trigonal AgZnRhF6 (P-31c), holes in the valence band by r2SCAN + SOC (remark: The holes are so heavy that they may hop rather than move in bands, which the calculation assumes) -> Seebeck coefficient (1e+18 cm⁻³ doping, 600 K) 812 μV K⁻¹, Seebeck coefficient (1e+19 cm⁻³ doping, 600 K) 613 μV K⁻¹, Seebeck coefficient (1e+20 cm⁻³ doping, 600 K) 415 μV K⁻¹, Seebeck coefficient (1e+21 cm⁻³ doping, 600 K) 219 μV K⁻¹
monoclinic BaGa4O7 (C2/c), holes in the valence band by HSE06 + SOC -> Seebeck coefficient (1e+18 cm⁻³ doping, 600 K) 716 μV K⁻¹, Seebeck coefficient (1e+19 cm⁻³ doping, 600 K) 518 μV K⁻¹, Seebeck coefficient (1e+20 cm⁻³ doping, 600 K) 318 μV K⁻¹, Seebeck coefficient (1e+21 cm⁻³ doping, 600 K) 105 μV K⁻¹
orthorhombic PtSiS (Pca21), holes in the valence band by r2SCAN + SOC -> Seebeck coefficient (1e+18 cm⁻³ doping, 600 K) 679 μV K⁻¹, Seebeck coefficient (1e+19 cm⁻³ doping, 600 K) 482 μV K⁻¹, Seebeck coefficient (1e+20 cm⁻³ doping, 600 K) 290 μV K⁻¹, Seebeck coefficient (1e+21 cm⁻³ doping, 600 K) 124 μV K⁻¹
AgCN4H4 (P-1), holes by r2SCAN + SOC -> Seebeck coefficient (1e+18 cm⁻³ doping, 600 K) 680 μV K⁻¹, Seebeck coefficient (1e+19 cm⁻³ doping, 600 K) 481 μV K⁻¹, Seebeck coefficient (1e+20 cm⁻³ doping, 600 K) 285 μV K⁻¹, Seebeck coefficient (1e+21 cm⁻³ doping, 600 K) 105 μV K⁻¹